La₂Ni₄AlGe₃ (space group P4̄m2)
functional: r2SCAN
color coordinate L*: 74
CIELAB red-green coordinate a*: 0.00
CIE 1976 b* coordinate: 6
CIELAB chroma C*: 6

Rb3Ag3Bi2 (space group R-3m)
functional: r²SCAN+rVV10
calculated density: 6.11 g/cm^3
signed distance to the hull of all other phases (positive above): 10 meV/atom
cohesive energy per atom: 2.43 eV/atom

ZrTi₂Si (space group Cmcm)
functional: r2SCAN
reflectance (λ = 450 nm): 49 %
reflectance (λ = 550 nm): 50 %
reflectance (λ = 633 nm): 53 %
reflectance (λ = 650 nm): 54 %

HfTe (space group P6̄m2)
functional: r²SCAN+rVV10
remark: only rough, in a semimetal
middle principal plasma frequency normalised by the highest: 0.84

Zn4Si2O7(OH)2·H2O (space group Imm2), holes
functional: r²SCAN with spin–orbit coupling
thermopower at 600 K for a doping level of 1e+18 cm⁻³: 807 μV K⁻¹
thermopower at 600 K for a doping level of 1e+19 cm⁻³: 609 μV K⁻¹
thermopower at 600 K for a doping level of 1e+20 cm⁻³: 411 μV K⁻¹
thermopower at 600 K for a doping level of 1e+21 cm⁻³: 214 μV K⁻¹

Sc₂Ni (space group P6̄2m)
functional: r2SCAN
interband part of Im ε(ω) at a photon energy of 3 eV: 19
interband part of Im ε(ω) at a photon energy of 5 eV: 5.8

GdTh5 (space group Cmmm), (131) surface
functional: r2SCAN
workfunction: 3.6 eV

half-Heusler ScPdBi
functional: HSE06 with spin–orbit coupling
intrinsic σ/τ at 300 K: 0.044 ×10¹⁸ per Ω m s
intrinsic σ/τ at 600 K: 1.1 ×10¹⁸ per Ω m s
intrinsic σ/τ at 900 K: 3.9 ×10¹⁸ per Ω m s

TmCd₂ (space group P6/mmm)
functional: r2SCAN
remark: 4f moments left out
magnetic moment: 0.0 μB/atom

Ba₂Sn₃O₈ (110) surface (space group C2/m), film thickness 11.4 Å
functional: optPBE-vdW
surface electron affinity: 3.1 eV

columbite-type MgNb₂O₆, Li(Mg), growth conditions giving the lowest defect formation energy
functional: r²SCAN with HSE06 band edges
E_form (E_F at midgap): 0.50 eV

BaBe₂N₂ (space group I4/mcm)
functional: r2SCAN
magnetic moment: 0.0 μB/atom

Li₂CuCdF₆ (space group C2/c)
functional: r²SCAN+U
E_VBM − E_VBM(opposite spin): 0.51 eV
opposite-spin CBM relative to the overall CBM: 1.19 eV

La₂YFeBi (space group P4/mmm)
functional: r²SCAN+rVV10
NN La–Fe separation: 2.50 angstrom
NN Y–Fe separation: 2.77 angstrom
NN Y–Bi separation: 3.54 angstrom

CaRhGa₅ (space group P4/mmm)
functional: r2SCAN
E_form: -0.5 eV/atom

CrH₂F₂ (space group C2/m)
functional: HSE06
largest absolute integrated magnetization in any Cr atomic sphere: 3.13 μB

Cu₂GeSTe₂ (space group Imm2), strained +0.75% in shear between [100] and [010]
functional: HSE06
mean density of states in a window of roughly ±0.2 eV centred on E_F: 0.127 states/eV per atom
ΔE vs. the undeformed cell: 0.081 meV/atom
τ: 0.146 GPa

Ta₃MnAl₂C (space group Fd3̄m)
functional: r2SCAN
abs(C_Q) for Mn: 13.0 MHz
position of the highest-frequency peak in the manganese NQR spectrum: 3.90 MHz
Al-site V_zz: 0.57 ×10²¹ V/m²
Al quadrupolar asymmetry parameter η_Q: 0.00
abs(C_Q) for Al: 2.03 MHz
position of the highest-frequency peak in the aluminum NQR spectrum: 0.608 MHz

CdZn₂Te₃ (space group Cc), Li(Cd)
functional: DD-RSH-CAM
(0/−1) acceptor level above the valence band: 0.06 eV
(0/−1) acceptor level below the conduction band: 2.40 eV

I4/mmm HfH2(112) on Pm-3m RbHgF3(100)
functional: r²SCAN+rVV10
remark: this method failed a lab check: work of separation
work of separation: 3.85 J m⁻²

Ni(C₂H₈N₂)(C₂O₄) (space group C2/m)
functional: r²SCAN+rVV10
average second-order on-site IFC of N atoms: 769 N/m
average second-order on-site IFC of H atoms: 254 N/m
average second-order on-site IFC of Ni atoms: 220 N/m
average second-order on-site IFC of C atoms: 851 N/m
average second-order on-site IFC of O atoms: 427 N/m

C7H3NO4Zn (space group Pna21)
functional: r²SCAN+rVV10
cell volume per atom: 11 Å³/atom

Cu2GeF8 (space group C2/m)
functional: r²SCAN+rVV10
effective mass of electrons: 30.00 m₀

4H-SiC, N(C)-Cl(C) associate
functional: HSE06
remark: shallow levels aren't counted
lowest stable net charge: -1 e